Computed values

compound, symmetry, system, theory, result
AlCoIrTi, F4̄3m, under 4 GPa, PBEsol+DMFT, electronic specific-heat coefficient γ 20.732 mJ/(mol K²)
GaRu₅Y₆, Immm, -, DFT (r2SCAN), ΔE_hull 22 meV/atom; cohesive energy per atom 5.31 eV per atom; DOS at E_F 0.34 per eV per atom; band-structure Sommerfeld coefficient γ_band 9.5 mJ/(mol K²); crystallographic density D_x 7.66 g/cm3
ZnAg₆Ba₁₂, Im3̄, -, DFT (r2SCAN), ΔE_hull 41 meV/atom; cohesive energy per atom 2.42 eV per atom; DOS at E_F 0.92 per eV per atom; band-structure Sommerfeld coefficient γ_band 41.2 mJ/(mol K²); crystallographic density D_x 4.76 g/cm3
Ru₃La₂, Fdd2, -, DFT (r2SCAN), ΔE_hull 27 meV/atom; cohesive energy per atom 5.52 eV per atom; DOS at E_F 0.44 per eV per atom; band-structure Sommerfeld coefficient γ_band 5.20 mJ/(mol K²); crystallographic density D_x 8.65 g/cm3
Ba4AgZn, P4/mmm, -, r²SCAN+rVV10, ΔE_hull 3 meV/atom; cohesive energy per atom 2.44 eV per atom; DOS at E_F 0.95 per eV per atom; band-structure Sommerfeld coefficient γ_band 13.44 mJ/(mol K²); crystallographic density D_x 4.69 g/cm3
Ga₅Ni₂La, Immm, -, PBEsol+DMFT, electronic specific-heat coefficient γ 7.040 mJ/(mol K²)
Sn₃Ba₂O₈, C2/m, -, "a learned potential, harmonic, on a structure that the potential relaxed and DFT didn't", "ω_upper/ω_lower of the lowest phonon gap (MLIP, 1 if none) 1; zero-point energy from a machine-learned potential 61.6 meV/atom; vibrational contribution to the entropy at T = 298 K (ML potential) 282 J/(mol K)"
Fe₂EuAs₂, I4/mmm, -, DFT (r2SCAN), phonon entropy S_ph(50 K) 25.0 J/(mol K); phonon entropy S_ph(100 K) 69.0 J/(mol K); phonon entropy S_ph(200 K) 137.0 J/(mol K); phonon entropy S_ph(298 K) 183.0 J/(mol K); phonon entropy S_ph(600 K) 267.5 J/(mol K); phonon entropy S_ph(1000 K) 330.5 J/(mol K)